Calculated properties

We ran r²SCAN0 on aluminum nitride and found that its cell volume V is 40.96 Å³ and its number of formula units Z is 2.
We ran DFT-PBEsol on Nb6Cr2Sn (space group Imm2) and found that its unit cell volume is 296.4 Å³ and its number of formula units Z is 2.
We ran DFT (LDA) on L12 Ni3In and found that its volume of the unit cell (Z = 1) is 48.64 Å³.
When Cu3Sn (space group P6_3/mmc) is calculated with SevenNet-l3i5 (machine-learned potential), the conventional cell volume (Z = 2) is 115.7 Å³.
We ran DFT (r2SCAN) on Mo2Ni (space group I4/mcm) and found that its unit cell volume is 167.8 Å³ and its number of atoms in the cell is 12.
We ran MACE-MPA-0 (machine-learned potential) on ordered Sn0.4Ge0.2Si0.4 (space group R3m) and found that its conventional cell volume (hexagonal axes, 30 atoms) is 790.4 Å³.
When FrGaP (space group Immm) is calculated with DFT (r2SCAN), the volume of the conventional unit cell is 413.8 Å³ and the number of formula units Z is 4.
We ran PET-OMAD-S (machine-learned potential) on β-gallium oxide (space group C2/m) and found that its volume of the conventional unit cell is 211.5 Å³ and its number of formula units Z is 4.
We ran MACE-MPA-0 (machine-learned potential) on Pb2Ir2O5 (space group P4/mmm) and found that its unit cell volume (9 atoms) is 126.0 Å³ and its volume per atom is 14.00 Å³.
When KAlBiH (space group P3m1) is calculated with r²SCAN+D3(BJ), the unit cell volume is 102.7 Å³, the number of formula units Z is 1 and the volume per atom is 25.67 Å³.
We ran r²SCAN+rVV10 on Rb2PaHfTe6 (space group Fm-3m) and found that its conventional cell volume is 1524 Å³, its number of formula units Z is 4 and its volume per atom is 38.10 Å³.
We ran DFT (LDA) on In3GaP4 (space group P-43m) and found that its unit cell volume is 187.4 Å³ and its number of formula units Z is 1.
We ran hybrid DFT (HSE06) on molybdenum monoarsenide (space group Cmcm) and found that its cell volume (24 atoms) is 371.6 Å³ and its volume per atom is 15.49 Å³.
We ran PBE+D3 on Al2AsPO8 (space group I-4) and found that its conventional cell volume is 730.9 Å³ and its number of formula units Z is 4.
We ran SevenNet-l3i5 (machine-learned potential) on Ti3Co4 (space group I4/mmm) (remark: doubtful: it relaxed to a cell whose proportions differ from the given one's by over 8%) and found that its conventional cell volume (14 atoms) is 180.0 Å³ and its volume per atom is 12.86 Å³.
When ScS3 (space group P2_1/m) is calculated with rev-vdW-DF2, the cell volume is 139.4 Å³, the number of atoms in the cell is 8 and the volume per atom is 17.42 Å³.